{"formula": "monoclinic yttrium palladium telluride (Y₂PdTe₆)", "sg": "C2/m, No. 12", "xc": "r2SCAN+rVV10", "spin polarisation of the current, negative for the minority spin [%]": 0.0, "root-mean-square Fermi velocity [10⁵ m/s]": 3.61, "lowest plasma frequency of any direction [eV]": 1.11, "resistivity times mean free path [10⁻¹⁶ Ω m²]": 84.0, "resistivity times mean free path, along the best axis [10⁻¹⁶ Ω m²]": 64.5, "resistivity times mean free path, along the worst axis [10⁻¹⁶ Ω m²]": 111.7}
{"formula": "hexagonal Ba₃CN₃", "sg": "P6₃/m, No. 176", "xc": "r2SCAN+rVV10", "spin polarisation of the current, negative for the minority spin [%]": 0.0, "root-mean-square Fermi velocity [10⁵ m/s]": 2.93, "lowest plasma frequency of any direction [eV]": 0.37, "resistivity times mean free path [10⁻¹⁶ Ω m²]": 110.1, "resistivity times mean free path, along the best axis [10⁻¹⁶ Ω m²]": 40.7, "resistivity times mean free path, along the worst axis [10⁻¹⁶ Ω m²]": 742.9}
{"formula": "monoclinic Th-Pa-Pt compound ThPaPt₂", "sg": "P2₁/c, No. 14", "xc": "r2SCAN", "spin polarisation of the current, negative for the minority spin [%]": 0.0, "lowest plasma frequency of any direction [eV]": 1.79, "highest plasma frequency of any direction [eV]": 2.96, "resistivity times mean free path [10⁻¹⁶ Ω m²]": 19.2, "resistivity times mean free path, along the best axis [10⁻¹⁶ Ω m²]": 13.7, "resistivity times mean free path, along the worst axis [10⁻¹⁶ Ω m²]": 34.1}
{"formula": "hexagonal potassium molybdenum sulfide (KMo₆S₆)", "sg": "P6̄, No. 174", "xc": "r2SCAN+rVV10", "spin polarisation of the current, negative for the minority spin [%]": 0.0, "root-mean-square Fermi velocity [10⁵ m/s]": 3.19, "lowest plasma frequency of any direction [eV]": 0.32, "resistivity times mean free path [10⁻¹⁶ Ω m²]": 61.4, "resistivity times mean free path, along the best axis [10⁻¹⁶ Ω m²]": 21.6, "resistivity times mean free path, along the worst axis [10⁻¹⁶ Ω m²]": 788.5}
{"formula": "CuW3O9", "sg": "P4/mmm", "xc": "r2SCAN", "spin polarisation of the current, negative for the minority spin [%]": 8, "lowest plasma frequency of any direction [eV]": 3.88, "highest plasma frequency of any direction [eV]": 4.20, "resistivity times mean free path [10⁻¹⁶ Ω m²]": 19.7, "resistivity times mean free path, along the best axis [10⁻¹⁶ Ω m²]": 18.9, "resistivity times mean free path, along the worst axis [10⁻¹⁶ Ω m²]": 21.4}
{"formula": "orthorhombic LaZrOS₂", "sg": "Pnma, No. 62", "xc": "r2SCAN+rVV10", "spin polarisation of the current, negative for the minority spin [%]": -5, "root-mean-square Fermi velocity [10⁵ m/s]": 2.57, "lowest plasma frequency of any direction [eV]": 0.41, "resistivity times mean free path [10⁻¹⁶ Ω m²]": 56.2, "resistivity times mean free path, along the best axis [10⁻¹⁶ Ω m²]": 20.5, "resistivity times mean free path, along the worst axis [10⁻¹⁶ Ω m²]": 509.8}
{"formula": "hexagonal scandium platinum silicide (Sc₅Pt₉Si₇)", "sg": "P6̄, No. 174", "xc": "r2SCAN", "spin polarisation of the current, negative for the minority spin [%]": 0.0, "lowest plasma frequency of any direction [eV]": 1.13, "highest plasma frequency of any direction [eV]": 1.80, "resistivity times mean free path [10⁻¹⁶ Ω m²]": 69.9, "resistivity times mean free path, along the best axis [10⁻¹⁶ Ω m²]": 42.7, "resistivity times mean free path, along the worst axis [10⁻¹⁶ Ω m²]": 102.6}
{"formula": "rhombohedral lanthanum ruthenium copper iodide (La₃Ru₂CuI)", "sg": "R3m, No. 160", "xc": "r2SCAN", "spin polarisation of the current, negative for the minority spin [%]": 0.0, "lowest plasma frequency of any direction [eV]": 0.95, "highest plasma frequency of any direction [eV]": 2.38, "resistivity times mean free path [10⁻¹⁶ Ω m²]": 33.4, "resistivity times mean free path, along the best axis [10⁻¹⁶ Ω m²]": 24.6, "resistivity times mean free path, along the worst axis [10⁻¹⁶ Ω m²]": 120.3}
{"formula": "rhombohedral In-Sn compound In₄Sn", "sg": "R3̄m, No. 166", "xc": "r2SCAN+rVV10", "spin polarisation of the current, negative for the minority spin [%]": 0.0}
{"formula": "rhombohedral potassium yttrium zinc telluride (KY₃Zn₄Te₂)", "sg": "R3̄m, No. 166", "xc": "r2SCAN", "spin polarisation of the current, negative for the minority spin [%]": 0.0, "lowest plasma frequency of any direction [eV]": 0.45, "highest plasma frequency of any direction [eV]": 2.70, "resistivity times mean free path [10⁻¹⁶ Ω m²]": 44.1, "resistivity times mean free path, along the best axis [10⁻¹⁶ Ω m²]": 30.2, "resistivity times mean free path, along the worst axis [10⁻¹⁶ Ω m²]": 543.1}
{"formula": "tetragonal KYNi₃As₃O", "sg": "P4/nmm, No. 129", "xc": "r2SCAN", "spin polarisation of the current, negative for the minority spin [%]": 0.0, "lowest plasma frequency of any direction [eV]": 0.54, "highest plasma frequency of any direction [eV]": 5.26, "resistivity times mean free path [10⁻¹⁶ Ω m²]": 14.1, "resistivity times mean free path, along the best axis [10⁻¹⁶ Ω m²]": 9.5, "resistivity times mean free path, along the worst axis [10⁻¹⁶ Ω m²]": 907.2}
{"formula": "monoclinic rubidium cadmium indium arsenide (Rb₂Cd₃InAs₄)", "sg": "Cm, No. 8", "xc": "r2SCAN+rVV10", "spin polarisation of the current, negative for the minority spin [%]": 0.0, "root-mean-square Fermi velocity [10⁵ m/s]": 3.56, "lowest plasma frequency of any direction [eV]": 1.07, "resistivity times mean free path [10⁻¹⁶ Ω m²]": 55.3, "resistivity times mean free path, along the best axis [10⁻¹⁶ Ω m²]": 35.5, "resistivity times mean free path, along the worst axis [10⁻¹⁶ Ω m²]": 158.9}
{"formula": "hexagonal lutetium rhodium boride (LuRh₃B₂)", "sg": "P6/mmm, No. 191", "xc": "r2SCAN+rVV10", "spin polarisation of the current, negative for the minority spin [%]": 0.0, "root-mean-square Fermi velocity [10⁵ m/s]": 5.86, "lowest plasma frequency of any direction [eV]": 2.86, "resistivity times mean free path [10⁻¹⁶ Ω m²]": 12.6, "resistivity times mean free path, along the best axis [10⁻¹⁶ Ω m²]": 5.8, "resistivity times mean free path, along the worst axis [10⁻¹⁶ Ω m²]": 30.5}
{"formula": "tetragonal tantalum nickel silicide (Ta₄NiSi)", "sg": "P4/mcc, No. 124", "xc": "r2SCAN", "spin polarisation of the current, negative for the minority spin [%]": 0.0, "lowest plasma frequency of any direction [eV]": 2.07, "highest plasma frequency of any direction [eV]": 3.16, "resistivity times mean free path [10⁻¹⁶ Ω m²]": 20.6, "resistivity times mean free path, along the best axis [10⁻¹⁶ Ω m²]": 14.1, "resistivity times mean free path, along the worst axis [10⁻¹⁶ Ω m²]": 26.8}
{"formula": "orthorhombic molybdenum ruthenium silicide (MoRuSi)", "sg": "Pnma, No. 62", "xc": "r2SCAN", "spin polarisation of the current, negative for the minority spin [%]": 0.0, "lowest plasma frequency of any direction [eV]": 2.05, "highest plasma frequency of any direction [eV]": 2.46, "resistivity times mean free path [10⁻¹⁶ Ω m²]": 24.9, "resistivity times mean free path, along the best axis [10⁻¹⁶ Ω m²]": 22.1, "resistivity times mean free path, along the worst axis [10⁻¹⁶ Ω m²]": 29.0}
{"formula": "tetragonal neodymium cobalt ruthenium boride (NdCo₂Ru₂B₄)", "sg": "P4̄, No. 81", "xc": "r2SCAN+rVV10", "spin polarisation of the current, negative for the minority spin [%]": 0.0, "root-mean-square Fermi velocity [10⁵ m/s]": 2.07, "lowest plasma frequency of any direction [eV]": 1.14, "resistivity times mean free path [10⁻¹⁶ Ω m²]": 34.7, "resistivity times mean free path, along the best axis [10⁻¹⁶ Ω m²]": 18.0, "resistivity times mean free path, along the worst axis [10⁻¹⁶ Ω m²]": 64.9}
{"formula": "orthorhombic LaNiC₂ (lanthanum nickel carbide)", "sg": "Amm2, No. 38", "xc": "r2SCAN+rVV10", "spin polarisation of the current, negative for the minority spin [%]": 0.0, "root-mean-square Fermi velocity [10⁵ m/s]": 3.22, "lowest plasma frequency of any direction [eV]": 2.61, "resistivity times mean free path [10⁻¹⁶ Ω m²]": 16.5, "resistivity times mean free path, along the best axis [10⁻¹⁶ Ω m²]": 11.9, "resistivity times mean free path, along the worst axis [10⁻¹⁶ Ω m²]": 24.1}
{"formula": "tetragonal V-Rh-Al compound V₂RhAl₂", "sg": "I4/mmm, No. 139", "xc": "r2SCAN", "spin polarisation of the current, negative for the minority spin [%]": 0.0, "lowest plasma frequency of any direction [eV]": 2.59, "highest plasma frequency of any direction [eV]": 4.48, "resistivity times mean free path [10⁻¹⁶ Ω m²]": 13.6, "product of resistivity and mean free path along the best axis [10⁻¹⁶ Ω m²]": 10.8, "resistivity times mean free path, along the worst axis [10⁻¹⁶ Ω m²]": 28.8}
{"formula": "hexagonal tungsten rhenium telluride (WReTe₂)", "sg": "P6̄, No. 174", "xc": "r2SCAN+rVV10", "spin polarisation of the current, negative for the minority spin [%]": 62, "root-mean-square Fermi velocity [10⁵ m/s]": 1.89, "lowest plasma frequency of any direction [eV]": 0.39, "resistivity times mean free path [10⁻¹⁶ Ω m²]": 91.3, "resistivity times mean free path, along the best axis [10⁻¹⁶ Ω m²]": 36.3, "resistivity times mean free path, along the worst axis [10⁻¹⁶ Ω m²]": 376.9}
{"formula": "SrIn4PbTe2", "sg": "Cmcm", "xc": "r2SCAN+rVV10", "spin polarisation of the current, negative for the minority spin [%]": 0.0, "root-mean-square Fermi velocity [10⁵ m/s]": 9.32, "resistivity times mean free path [10⁻¹⁶ Ω m²]": 27.8, "resistivity times mean free path, along the best axis [10⁻¹⁶ Ω m²]": 18.6, "highest plasma frequency of any direction [eV]": 5.39}
{"formula": "orthorhombic calcium iridium boride (CaIrB₂)", "sg": "Pnma, No. 62", "xc": "PBEsol", "spin polarisation of the current, negative for the minority spin [%]": 0.0}
{"formula": "tetragonal platinum thallium silicide (Pt₅TlSi)", "sg": "P4/mmm, No. 123", "xc": "r2SCAN", "spin polarisation of the current, negative for the minority spin [%]": 0.0, "lowest plasma frequency of any direction [eV]": 3.62, "highest plasma frequency of any direction [eV]": 4.86, "resistivity times mean free path [10⁻¹⁶ Ω m²]": 14.7, "resistivity times mean free path, along the best axis [10⁻¹⁶ Ω m²]": 13.0, "resistivity times mean free path, along the worst axis [10⁻¹⁶ Ω m²]": 19.6}
{"formula": "tetragonal ThAsSe", "sg": "P4/nmm, No. 129", "xc": "r2SCAN+rVV10", "spin polarisation of the current, negative for the minority spin [%]": 0.0, "root-mean-square Fermi velocity [10⁵ m/s]": 8.49, "lowest plasma frequency of any direction [eV]": 1.28, "resistivity times mean free path [10⁻¹⁶ Ω m²]": 19.0, "resistivity times mean free path, along the best axis [10⁻¹⁶ Ω m²]": 13.4, "resistivity times mean free path, along the worst axis [10⁻¹⁶ Ω m²]": 110.4}
{"formula": "tetragonal La-Cu-Bi compound LaCuBi₂", "sg": "I4/mmm, No. 139", "xc": "r2SCAN+rVV10", "spin polarisation of the current, negative for the minority spin [%]": 0.0, "root-mean-square Fermi velocity [10⁵ m/s]": 9.15, "lowest plasma frequency of any direction [eV]": 2.18, "resistivity times mean free path [10⁻¹⁶ Ω m²]": 23.4, "resistivity times mean free path, along the best axis [10⁻¹⁶ Ω m²]": 18.0, "resistivity times mean free path, along the worst axis [10⁻¹⁶ Ω m²]": 59.8}